DFT results

Within PET-OMat-S (machine-learned potential), Mn₂NCl (space group P3m1, trigonal) is found to have a cell volume of 54.82 Å³ and a number of formula units Z of 1. Within DFT (r2SCAN), Th₂ONTe₂ (space group Immm, orthorhombic) is found to have a cell volume of 570.0 Å³ and a number of formula units Z of 4. Within DFT (PBE), CoNi₂Ge₆ (cobalt nickel germanide) (space group I4/mmm, tetragonal) is found to have a cell volume of 281.4 Å³ and a number of atoms in the cell of 18. Within r²SCAN+rVV10, RbAgH₂Cl₄ (space group I222, orthorhombic) is found to have a cell volume (16 atoms) of 365.0 Å³. Within SevenNet-l3i5 (machine-learned potential), the Ru-Ni-Cu-Al compound Ru₂NiCu₂Al₅ (space group Cm, monoclinic) is found to have a cell volume of 288.8 Å³ and a number of formula units Z of 2. Within r²SCAN+U+rVV10, LiCo₂O₄ (lithium cobalt oxide) (space group C2/c, monoclinic) is found to have a cell volume of 250.6 Å³ and a number of atoms in the cell of 28. Within DFT (r2SCAN), CaPdO₃ (calcium palladium oxide) (space group P2₁/m, monoclinic) is found to have a cell volume of 338.4 Å³, a number of formula units Z of 6 and a volume per atom of 11.28 Å³. Cs₂NaI₃ (cesium sodium iodide) (space group P3̄m1, trigonal) was studied in DFT (PBE), where its cell volume equals 309.0 Å³ and its number of atoms in the cell equals 6. Within r²SCAN+rVV10, C12H14O6 (space group C2221) is found to have a cell volume of 1115 Å³ and a number of formula units Z of 4. Within DFT (r2SCAN), K₄As₂O₅ (space group Cm, monoclinic) is found to have a cell volume (22 atoms) of 424.6 Å³. Within DFT (r2SCAN), La6C2NS3 (space group C2/m) is found to have a cell volume of 551.8 Å³ and a number of atoms in the cell of 24. HfLi (space group P4/nmm) was studied in hybrid DFT (HSE06), where its cell volume equals 85.59 Å³ and its number of atoms in the cell equals 4. Ag₂InGaSe₄ (silver indium gallium selenide) (space group I4̄, tetragonal) was studied in PET-MAD-S 1.6 (machine-learned potential), where its cell volume equals 422.4 Å³ and its number of atoms in the cell equals 16. Ti5Au7 (space group C2/m) was studied in DFT (PBEsol), where its cell volume equals 389.5 Å³ and its number of atoms in the cell equals 24. WGe2 (space group I4/mmm) was studied in r²SCAN+D3(BJ), where its cell volume (Z = 2) equals 89.07 Å³ and its volume per atom equals 14.84 Å³. Within DFT (r2SCAN), GeSiON₂ (space group Cm, monoclinic) is found to have a cell volume of 254.4 Å³ and a number of formula units Z of 4.